Calculated properties

Br on Te's site in RhGeTe (Pbca) (in the growth that favours it most) was studied in r2SCAN with HSE06 band edges (remark: further charges may be stable), where its energy of formation for net charge +1 with the electron chemical potential at the VBM equals 0.56 eV and its energy of formation for net charge 0 with the electron chemical potential at the VBM equals 1.21 eV.

Within r2SCAN with HSE06 band edges, yttrium replacing calcium (Y_Ca) in CaP₄O₁₁ (#64) (in the growth that favours it most) (remark: further charges may be stable) is found to have an energy of formation for net charge +1 with the electron chemical potential at the VBM of -3.27 eV.

Within r2SCAN with HSE06 band edges, interstitial C in α-Al2O3 (R-3c) (in the growth that favours it most) (remark: further charges may be stable) is found to have an energy of formation for net charge +1 with the electron chemical potential at the VBM of 5.40 eV, an energy of formation for net charge -1 with the electron chemical potential at the VBM of 14.27 eV and an energy of formation for net charge -2 with the electron chemical potential at the VBM of 19.88 eV.

Within r2SCAN+rVV10 with HSE06 band edges, a selenium vacancy (V_Se) in Cu₂CdGeTe₂Se₂ (#5) (in the growth that favours it most) (remark: further charges may be stable) is found to have an energy of formation for net charge 0 with the electron chemical potential at the VBM of 1.53 eV.

Within r2SCAN with HSE06 band edges, a selenium vacancy (V_Se) in ZnRh₂Se₄ (#227) (in the growth that favours it most) is found to have an energy of formation for net charge +2 with the electron chemical potential at the VBM of 1.16 eV, an energy of formation for net charge +1 with the electron chemical potential at the VBM of 1.40 eV, an energy of formation for net charge 0 with the electron chemical potential at the VBM of 1.95 eV, an energy of formation for net charge -1 with the electron chemical potential at the VBM of 3.02 eV, an energy of formation for net charge -2 with the electron chemical potential at the VBM of 4.41 eV and an energy of formation for net charge -3 with the electron chemical potential at the VBM of 6.15 eV.

A strontium antisite on the rhodium site (Sr_Rh) in Sr₂RhTaO₆ (#87) (in the growth that favours it most) was studied in r2SCAN with HSE06 band edges (remark: further charges may be stable), where its energy of formation for net charge -1 with the electron chemical potential at the VBM equals 3.00 eV.

Within r2SCAN with HSE06 band edges, oxygen replacing nitrogen (O_N) in BeCN₂ (#122) (in equilibrium with the phases into which the crystal would decompose) (remark: further charges may be stable) is found to have an energy of formation for net charge +1 with the electron chemical potential at the VBM of 0.25 eV, an energy of formation for net charge 0 with the electron chemical potential at the VBM of 3.47 eV and an energy of formation for net charge -1 with the electron chemical potential at the VBM of 6.27 eV.

Within r2SCAN with HSE06 band edges, Pm on Ga's site in Ga7AlO12 (P-1) (site 2i at 0.28 0.04 0.04, in the growth that favours it most) is found to have an energy of formation for net charge +1 with the electron chemical potential at the VBM of 1.21 eV and an energy of formation for net charge 0 with the electron chemical potential at the VBM of 2.04 eV.

Arsenic replacing germanium (As_Ge) in Ge₇Si₂₅ (#1) (site 1a at 1.0 0.99 0.25, in the growth that favours it most) was studied in r2SCAN with HSE06 band edges, where its energy of formation for net charge +1 with the electron chemical potential at the VBM equals -0.13 eV and its energy of formation for net charge 0 with the electron chemical potential at the VBM equals 0.90 eV.

Within r2SCAN+rVV10 with HSE06 band edges, terbium replacing magnesium (Tb_Mg) in ordered MgTe₀.₇₅S₀.₂₅ (#31) (site 4b at 0.23 0.68 0.0, in the growth that favours it most) (remark: further charges may be stable) is found to have an energy of formation for net charge +1 with the electron chemical potential at the VBM of -1.12 eV, an energy of formation for net charge 0 with the electron chemical potential at the VBM of 1.50 eV, an energy of formation for net charge -1 with the electron chemical potential at the VBM of 5.17 eV and an energy of formation for net charge -2 with the electron chemical potential at the VBM of 8.75 eV.

Within r2SCAN+rVV10 with HSE06 band edges, lithium replacing beryllium (Li_Be) in Zn₃BeTe₄ (#121) (in the growth that favours it most) is found to have an energy of formation for net charge 0 with the electron chemical potential at the VBM of 1.03 eV and an energy of formation for net charge -1 with the electron chemical potential at the VBM of 1.10 eV.

Within r2SCAN with HSE06 band edges, nitrogen replacing oxygen (N_O) in alpha-Ga₄GeO₈ (site 4i at 0.11 0 0.7, in the growth that favours it most) is found to have an energy of formation for net charge +1 with the electron chemical potential at the VBM of 2.06 eV, an energy of formation for net charge 0 with the electron chemical potential at the VBM of 2.69 eV and an energy of formation for net charge -1 with the electron chemical potential at the VBM of 5.38 eV.